DFT results

Calculations on Mn2NiIr (I-4m2) with r2SCAN yield an energy above the ground-state hull of 82 meV atom⁻¹, a cohesive energy per atom of 4.86 eV per atom, an electronic density of states at the Fermi level N(EF) of 0.52 per eV per atom, a bare Sommerfeld coefficient of 4.92 mJ/(mol K²), a mass per unit volume of 11.56 g/cm^3 and a ΔEf with SOC of -0.297 eV per atom.

With r2SCAN, we obtain for orthorhombic Ca3Pt2Sb3 (Cmcm) an energy above the ground-state hull of 25 meV atom⁻¹, a cohesive energy per atom of 4.22 eV per atom, an electronic density of states at the Fermi level N(EF) of 0.26 per eV per atom, a bare Sommerfeld coefficient of 4.80 mJ/(mol K²), a mass per unit volume of 7.48 g/cm^3 and a ΔEf with SOC of -1.045 eV per atom.

Calculations on melt-quenched amorphous SiO2/SnO2-doped In2O3 (10.7 mol% SiO2 and 10.7 mol% SnO2) with r²SCAN+rVV10 (remark: a learned potential made the glass) yield a S_vib(300 K) of 2.62 k_B per atom and a zero point energy EZP of 63.4 meV atom⁻¹.

With r²SCAN+U, we obtain for monoclinic Sr2Mn3O8 (C2/m) a S_vib at 50 K of 12 J/(mol K), a S_vib at 100 K of 48 J/(mol K), a S_vib at 200 K of 139 J/(mol K), a S_vib at 298 K of 225 J/(mol K), a S_vib at 600 K of 417 J/(mol K) and a S_vib at 1000 K of 575 J/(mol K).

With r2SCAN, we obtain for half-Heusler TiRhSb (F-43m) a constant-volume heat capacity at 50 K of 15.9 J/(mol K), a constant-volume heat capacity at 100 K of 42.9 J/(mol K), a constant-volume heat capacity at 200 K of 63.9 J/(mol K), a constant-volume heat capacity at 298 K of 69.6 J/(mol K), a constant-volume heat capacity at 600 K of 73.5 J/(mol K) and a constant-volume heat capacity at 1000 K of 74.4 J/(mol K).

With r2SCAN, we obtain for cubic Ca2PtAu (Fm-3m) an energy above the ground-state hull of 45 meV atom⁻¹, a cohesive energy per atom of 4.21 eV per atom, an electronic density of states at the Fermi level N(EF) of 0.51 per eV per atom, a bare Sommerfeld coefficient of 4.84 mJ/(mol K²), a mass per unit volume of 8.86 g/cm^3 and a ΔEf with SOC of -0.852 eV per atom.

With PBEsol+DMFT, we obtain for tetragonal NiPdAl2Pb2 (P-4m2) an electronic heat capacity coefficient of 5.016 mJ/(mol K²).

With r2SCAN, we obtain for BaRh5As2 (Immm) an energy above the ground-state hull of 62 meV atom⁻¹, a cohesive energy per atom of 4.90 eV per atom, an electronic density of states at the Fermi level N(EF) of 0.45 per eV per atom, a bare Sommerfeld coefficient of 8.48 mJ/(mol K²) and a mass per unit volume of 9.55 g/cm^3.

Calculations on a (0001)-oriented slab of Ni2AgIn2 (around 10 Å in thickness, indices relative to the ordered structure's axes) with PBEsol+DMFT yield an electronic heat capacity coefficient of 7.915 mJ/(mol K²).

Calculations on orthorhombic Ba2BiAs2 (Cmmm) with r²SCAN+rVV10 yield an energy above the ground-state hull of 57 meV atom⁻¹, a cohesive energy per atom of 3.66 eV per atom, an electronic density of states at the Fermi level N(EF) of 0.35 per eV per atom, a bare Sommerfeld coefficient of 4.15 mJ/(mol K²), a mass per unit volume of 6.60 g/cm^3 and a ΔEf with SOC of -1.046 eV per atom.

Calculations on orthorhombic Ba2AlSbSe5 (Cmc21) with r²SCAN+rVV10 yield a S_vib at 50 K of 62.1 J/(mol K), a S_vib at 100 K of 156.6 J/(mol K), a S_vib at 200 K of 286.2 J/(mol K), a S_vib at 298 K of 370.8 J/(mol K), a S_vib at 600 K of 523.8 J/(mol K) and a S_vib at 1000 K of 637.2 J/(mol K).

With r2SCAN, we obtain for orthorhombic Mn2ZnN (Cmcm) an energy above the ground-state hull of 16 meV atom⁻¹, a cohesive energy per atom of 3.57 eV per atom, an electronic density of states at the Fermi level N(EF) of 0.22 per eV per atom, a bare Sommerfeld coefficient of 2.08 mJ/(mol K²) and a mass per unit volume of 6.67 g/cm^3.

Calculations on monoclinic ordered Ba0.5Sr1.5Cu (C2/m) with r²SCAN+rVV10 yield an energy above the ground-state hull of 25 meV atom⁻¹, a cohesive energy per atom of 2.73 eV per atom, an electronic density of states at the Fermi level N(EF) of 0.65 per eV per atom, a bare Sommerfeld coefficient of 4.59 mJ/(mol K²) and a mass per unit volume of 3.71 g/cm^3.

Calculations on orthorhombic Ni2GeP (Pnma) with r2SCAN yield an energy above the ground-state hull of 12 meV atom⁻¹, a cohesive energy per atom of 4.52 eV per atom, an electronic density of states at the Fermi level N(EF) of 0.30 per eV per atom, a bare Sommerfeld coefficient of 2.80 mJ/(mol K²) and a mass per unit volume of 7.06 g/cm^3.

With PET-OMAD-S (machine-learned potential), we obtain for tetragonal ordered InP0.6Sb0.4 (I-4m2) a lowest optical phonon frequency at Γ (imaginary shown as negative) of 34.16 cm^-1, an average linear thermal expansion coefficient at 300 K of 1.887 10⁻⁶/K, a Gruneisen gamma at 300 K of 0.224, an isobaric heat capacity at 300 K of 46.76 J/(mol K) and a standard entropy at 298.15 K of 76.88 J/(mol K).

With r²SCAN+U, we obtain for manganite (MnO(OH)) a S_vib at 50 K of 1.6 J/(mol K), a S_vib at 100 K of 9.6 J/(mol K), a S_vib at 200 K of 31.2 J/(mol K), a S_vib at 298 K of 52.0 J/(mol K), a S_vib at 600 K of 100.8 J/(mol K) and a S_vib at 1000 K of 143.6 J/(mol K).